DFT results

## Sc<sub>10</sub>O<sub>6</sub>Se<sub>9</sub> [P-1], temperature: 300
Boltzmann equation in PET-MAD, on a structure that the potential relaxed and DFT didn't results
mean lattice thermal conductivity at 300 K by the Boltzmann equation in a learned potential: 2.56 W/(m K)
lattice thermal conductivity in its best direction at 300 K by the Boltzmann equation in a learned potential: 2.81 W/(m K)
lattice thermal conductivity in its worst direction at 300 K by the Boltzmann equation in a learned potential: 2.39 W/(m K)
ratio of the best direction's lattice thermal conductivity to the worst's at 300 K by the Boltzmann equation in a learned potential: 1.17
mean lattice thermal conductivity with one isotope of each element at 300 K by the Boltzmann equation in a learned potential: 2.59 W/(m K)
mean width of the phonons, as a share of their frequency, at 300 K by the Boltzmann equation in a learned potential: 2.20 %

## Mo<sub>9</sub>Ag<sub>2</sub>Tl<sub>2</sub>Se<sub>11</sub> [C2/c], temperature: 300
Boltzmann equation in PET-MAD, on a structure that the potential relaxed and DFT didn't results
mean lattice thermal conductivity at 300 K by the Boltzmann equation in a learned potential: 0.28 W/(m K)
lattice thermal conductivity in its best direction at 300 K by the Boltzmann equation in a learned potential: 0.35 W/(m K)
lattice thermal conductivity in its worst direction at 300 K by the Boltzmann equation in a learned potential: 0.23 W/(m K)
ratio of the best direction's lattice thermal conductivity to the worst's at 300 K by the Boltzmann equation in a learned potential: 1.49
mean lattice thermal conductivity with one isotope of each element at 300 K by the Boltzmann equation in a learned potential: 0.28 W/(m K)
mean width of the phonons, as a share of their frequency, at 300 K by the Boltzmann equation in a learned potential: 6.46 %

## InAgSi<sub>2</sub>Sb<sub>4</sub> [I-42m], temperature: 300
Boltzmann equation in PET-MAD, on a structure that the potential relaxed and DFT didn't results
mean lattice thermal conductivity at 300 K by the Boltzmann equation in a learned potential: 3.45 W/(m K)
lattice thermal conductivity in its best direction at 300 K by the Boltzmann equation in a learned potential: 3.77 W/(m K)
lattice thermal conductivity in its worst direction at 300 K by the Boltzmann equation in a learned potential: 2.83 W/(m K)
ratio of the best direction's lattice thermal conductivity to the worst's at 300 K by the Boltzmann equation in a learned potential: 1.33
mean lattice thermal conductivity with one isotope of each element at 300 K by the Boltzmann equation in a learned potential: 3.50 W/(m K)
mean width of the phonons, as a share of their frequency, at 300 K by the Boltzmann equation in a learned potential: 1.41 %

## GaAl4P5 [Cm], temperature: 300, grain: 20
Boltzmann equation in PET-MAD, on a structure that the potential relaxed and DFT didn't results
mean lattice thermal conductivity at 300 K by the Boltzmann equation in a learned potential: 41.71 W/(m K)
lattice thermal conductivity in its best direction at 300 K by the Boltzmann equation in a learned potential: 52.30 W/(m K)
lattice thermal conductivity in its worst direction at 300 K by the Boltzmann equation in a learned potential: 34.51 W/(m K)
ratio of the best direction's lattice thermal conductivity to the worst's at 300 K by the Boltzmann equation in a learned potential: 1.52
mean lattice thermal conductivity with one isotope of each element at 300 K by the Boltzmann equation in a learned potential: 42.38 W/(m K)
mean width of the phonons, as a share of their frequency, at 300 K by the Boltzmann equation in a learned potential: 0.35 %